Simulation summary

1. GeMg4O8Zn2 (space group I4/mmm): HSE06 (remark: doubtful: it includes the strain energy of another functional's geometry) energy of mixing from Mg6GeO8 and Zn6GeO8 in the Fm-3m structure -2.673 meV/atom